DFT results

L21 Co2FeGa by DFT-r2SCAN -> heat capacity at constant volume (50 K) 12.0 J/(mol K), heat capacity at constant volume (100 K) 47.6 J/(mol K), heat capacity at constant volume (200 K) 81.2 J/(mol K), heat capacity at constant volume (298 K) 90.8 J/(mol K), heat capacity at constant volume (600 K) 97.6 J/(mol K), heat capacity at constant volume (1000 K) 98.8 J/(mol K)
HfGe2MoTe3O2F16 (space group C2) by r2SCAN+rVV10, harmonic, at constant volume -> harmonic phonon specific heat C_ph at 298 K using the r2SCAN functional 510 J/(mol K)
CsAgCuCl4 (space group P21/m) by r2SCAN+rVV10 -> distance to the convex hull 69 meV atom⁻¹, atomisation energy per atom 3.08 eV atom⁻¹, electronic density of states at the Fermi level N(E_F) 0.21 per eV per atom, unrenormalized Sommerfeld coefficient γ_0 3.43 mJ/(mol K²), density 4.02 g/cc
Sr2LaAg3 (space group Cmmm) by DFT-r2SCAN -> distance to the convex hull 36 meV atom⁻¹, atomisation energy per atom 2.93 eV atom⁻¹, electronic density of states at the Fermi level N(E_F) 0.74 per eV per atom, unrenormalized Sommerfeld coefficient γ_0 10.50 mJ/(mol K²), density 6.07 g/cc
BaLa2CuS4 (space group Cmcm) by r2SCAN+rVV10 -> distance to the convex hull 116 meV atom⁻¹, atomisation energy per atom 5.49 eV atom⁻¹, electronic density of states at the Fermi level N(E_F) 0.25 per eV per atom, unrenormalized Sommerfeld coefficient γ_0 4.64 mJ/(mol K²), density 5.04 g/cc
Pd7Cu4Sn (space group P-3m1) by DFT-r2SCAN -> distance to the convex hull 66 meV atom⁻¹, atomisation energy per atom 4.15 eV atom⁻¹, electronic density of states at the Fermi level N(E_F) 0.37 per eV per atom, unrenormalized Sommerfeld coefficient γ_0 10.4 mJ/(mol K²), density 10.82 g/cc, formation energy per atom including spin-orbit coupling -0.181 eV atom⁻¹
NbAsS (space group Immm) by PBEsol+DMFT -> γ 5.955 mJ/(mol K²)
Ca5PtAu2 (space group Pbam) by DFT-r2SCAN -> distance to the convex hull 24 meV atom⁻¹, atomisation energy per atom 3.62 eV atom⁻¹, electronic density of states at the Fermi level N(E_F) 0.50 per eV per atom, unrenormalized Sommerfeld coefficient γ_0 9.36 mJ/(mol K²), density 5.98 g/cc, formation energy per atom including spin-orbit coupling -0.747 eV atom⁻¹
Ti2NbSe6 (space group C2/m) by r2SCAN+rVV10 -> distance to the convex hull 29 meV atom⁻¹, atomisation energy per atom 4.82 eV atom⁻¹, electronic density of states at the Fermi level N(E_F) 0.39 per eV per atom, unrenormalized Sommerfeld coefficient γ_0 8.19 mJ/(mol K²), density 5.40 g/cc
Pt2TaGa (space group P4/mmm) by DFT-r2SCAN -> distance to the convex hull 141 meV atom⁻¹, atomisation energy per atom 6.14 eV atom⁻¹, electronic density of states at the Fermi level N(E_F) 0.74 per eV per atom, unrenormalized Sommerfeld coefficient γ_0 7.04 mJ/(mol K²), density 17.22 g/cc, formation energy per atom including spin-orbit coupling -0.581 eV atom⁻¹
La2ZnSb4 (space group P-4m2) by r2SCAN+rVV10 -> distance to the convex hull 0.0 meV atom⁻¹, atomisation energy per atom 3.99 eV atom⁻¹, electronic density of states at the Fermi level N(E_F) 0.37 per eV per atom, unrenormalized Sommerfeld coefficient γ_0 6.09 mJ/(mol K²), density 6.93 g/cc, formation energy per atom including spin-orbit coupling -0.953 eV atom⁻¹
Y3Ni8Pd (space group R3m) by DFT-r2SCAN -> distance to the convex hull 55 meV atom⁻¹, atomisation energy per atom 4.84 eV atom⁻¹, electronic density of states at the Fermi level N(E_F) 0.83 per eV per atom, unrenormalized Sommerfeld coefficient γ_0 23.4 mJ/(mol K²), density 8.13 g/cc
glassy As16P5Se79 by r2SCAN+rVV10 (remark: a learned potential made the glass) -> S_vib at T = 300 K 5.15 k_B per atom, zero point energy E_ZP 26.5 meV atom⁻¹
BaPt3GeP (space group Cmcm) by DFT-r2SCAN -> distance to the convex hull 62 meV atom⁻¹, atomisation energy per atom 5.20 eV atom⁻¹, electronic density of states at the Fermi level N(E_F) 0.35 per eV per atom, unrenormalized Sommerfeld coefficient γ_0 4.98 mJ/(mol K²), density 10.4 g/cc, formation energy per atom including spin-orbit coupling -0.763 eV atom⁻¹
YCoAl2 (space group Cmmm) by DFT-r2SCAN -> distance to the convex hull 69 meV atom⁻¹, atomisation energy per atom 4.45 eV atom⁻¹, electronic density of states at the Fermi level N(E_F) 0.39 per eV per atom, unrenormalized Sommerfeld coefficient γ_0 3.68 mJ/(mol K²), density 4.55 g/cc
pentatungsten trisilicide (W5Si3) (space group I4/mcm) by r2SCAN, harmonic, at constant volume -> harmonic phonon specific heat C_ph at 298 K using the r2SCAN functional 177.6 J/(mol K); vs measured: heat capacity 181.38 J/(mol K) (298.15 K)
Li4MoO5 (space group P-1) by DFT-r2SCAN -> heat capacity at constant volume (50 K) 13 J/(mol K), heat capacity at constant volume (100 K) 57 J/(mol K), heat capacity at constant volume (200 K) 140 J/(mol K), heat capacity at constant volume (298 K) 185 J/(mol K), heat capacity at constant volume (600 K) 229 J/(mol K), heat capacity at constant volume (1000 K) 242 J/(mol K)
Yb3Cu6Sn5 (space group Immm) by DFT-r2SCAN -> distance to the convex hull 2 meV atom⁻¹, atomisation energy per atom 3.63 eV atom⁻¹, electronic density of states at the Fermi level N(E_F) 0.66 per eV per atom, unrenormalized Sommerfeld coefficient γ_0 21.7 mJ/(mol K²), density 9.16 g/cc, formation energy per atom including spin-orbit coupling -0.371 eV atom⁻¹
TiZrSn2P2 (space group P4mm) by PBEsol+DMFT -> γ 7.788 mJ/(mol K²)
Ba2InHfO6 (space group Fm-3m) by DFT-r2SCAN -> distance to the convex hull 67 meV atom⁻¹, atomisation energy per atom 5.82 eV atom⁻¹, electronic density of states at the Fermi level N(E_F) 0.55 per eV per atom, unrenormalized Sommerfeld coefficient γ_0 13.1 mJ/(mol K²), density 7.38 g/cc, formation energy per atom including spin-orbit coupling -2.832 eV atom⁻¹
ZrTiZn6 (space group P-6m2) by DFT-r2SCAN -> distance to the convex hull 36 meV atom⁻¹, atomisation energy per atom 2.65 eV atom⁻¹, electronic density of states at the Fermi level N(E_F) 0.53 per eV per atom, unrenormalized Sommerfeld coefficient γ_0 10.08 mJ/(mol K²), density 7.22 g/cc
CoAlSi (space group P21/m), external pressure of 9 GPa by PBEsol+DMFT -> γ 3.993 mJ/(mol K²)
LaPt3S4 (space group Pm-3n) by DFT-r2SCAN -> distance to the convex hull 49 meV atom⁻¹, atomisation energy per atom 5.18 eV atom⁻¹, electronic density of states at the Fermi level N(E_F) 0.45 per eV per atom, unrenormalized Sommerfeld coefficient γ_0 8.56 mJ/(mol K²), density 9.27 g/cc, formation energy per atom including spin-orbit coupling -1.056 eV atom⁻¹
ScTaPt2 (space group Amm2) by DFT-r2SCAN -> distance to the convex hull 64 meV atom⁻¹, atomisation energy per atom 6.78 eV atom⁻¹, electronic density of states at the Fermi level N(E_F) 0.63 per eV per atom, unrenormalized Sommerfeld coefficient γ_0 6.00 mJ/(mol K²), density 14.9 g/cc, formation energy per atom including spin-orbit coupling -0.935 eV atom⁻¹
doubly substituted Cu7In3 (Cu → Pd at 3 of 28 Cu sites, In → Ga at 1 of 12 In sites) by DFT-r2SCAN -> (V_compound − V_elements)/V_elements -9.42 %, formation enthalpy ΔH_f -0.1115 eV/atom, E_hull (compound itself excluded from the hull) 0.0267 eV/atom
YC (space group C2/m) by PET-OMat, harmonic, on a structure that the potential relaxed and DFT didn't -> MLIP ratio of the top to the bottom of the first phonon gap (1 if gapless) 1.03, ZPE (MLIP) 55.9 meV atom⁻¹, MLIP vibrational entropy S_vib at 298 K 48.2 J/(mol K)
Rh5Ge2As (space group Pbam) by DFT-r2SCAN -> distance to the convex hull 57 meV atom⁻¹, atomisation energy per atom 5.19 eV atom⁻¹, electronic density of states at the Fermi level N(E_F) 0.40 per eV per atom, unrenormalized Sommerfeld coefficient γ_0 7.60 mJ/(mol K²), density 10.58 g/cc
Fe6IrPt (space group P4/mmm) by DFT-r2SCAN -> distance to the convex hull 19 meV atom⁻¹, atomisation energy per atom 5.27 eV atom⁻¹, electronic density of states at the Fermi level N(E_F) 0.52 per eV per atom, unrenormalized Sommerfeld coefficient γ_0 9.84 mJ/(mol K²), density 11.64 g/cc, formation energy per atom including spin-orbit coupling -0.164 eV atom⁻¹
Zr2NiP2 (space group P63/mmc) by DFT-r2SCAN -> phonon entropy at 50 K 7.0 J/(mol K), phonon entropy at 100 K 32.5 J/(mol K), phonon entropy at 200 K 86.0 J/(mol K), phonon entropy at 298 K 127.5 J/(mol K), phonon entropy at 600 K 208.5 J/(mol K), phonon entropy at 1000 K 271.0 J/(mol K)
Fe3InGe2 (space group P6/mmm) by r2SCAN, harmonic -> ratio of the frequencies just above and just below the lowest phonon gap in r2SCAN (1 for a gapless spectrum) 1, zero-point energy (r2SCAN) 34.0 meV atom⁻¹, S_vib(298 K, r2SCAN) 189.0 J/(mol K)
Mo3WO6 (space group R3) by PBEsol+DMFT -> γ 2.10 mJ/(mol K²)
La(SeO3)F (space group P-1) by DFT-r2SCAN -> phonon entropy at 50 K 23.4 J/(mol K), phonon entropy at 100 K 60.6 J/(mol K), phonon entropy at 200 K 121.8 J/(mol K), phonon entropy at 298 K 166.8 J/(mol K), phonon entropy at 600 K 259.2 J/(mol K), phonon entropy at 1000 K 332.4 J/(mol K)